formula	symmetry	theory	Im ε_inter at ħω = 3 eV	Im ε_inter at ħω = 5 eV
RhPdGaAl	P4mm, No. 99	r²SCAN	10	6.4